Q: What does DFT-r2SCAN give for rhombohedral LiReF₆ (lithium rhenium fluoride) (R3̄)?
A: The net magnetization is 0.23 T.

Q: What does r2SCAN+U give for monoclinic Na₂NiMnO₄ (sodium nickel manganese oxide) (P2/m)?
A: The net magnetization is 0.14 T.

Task: estimate the r2SCAN+U result for rhombohedral CsK₂CeF₆ (cesium potassium cerium fluoride) (R3).
Answer: net magnetization 0.052 T

Q: What does r2SCAN+U give for monoclinic Gd₂MnCrO₆ (gadolinium manganese chromium oxide) (P2₁/c)?
A: The net magnetization is 0.72 T.

Q: What does DFT-r2SCAN give for trigonal EuB₁₂H₁₂ (P31c)?
A: The net magnetization is 0.34 T.

Task: estimate the r2SCAN+U result for trigonal TlNpMoO₆ (thallium neptunium molybdenum oxide) (P3̄1c).
Answer: net magnetization 0.15 T

Task: estimate the DFT-r2SCAN result for tetragonal FePd₃Cu₂ intermetallic (P4/mmm).
Answer: net magnetization 0.57 T and P(EF) -52 %

Q: What does r2SCAN+rVV10 give for monoclinic C₈H₁₂N₂NiO₄S₂ (P2₁)?
A: The net magnetization is 0.082 T.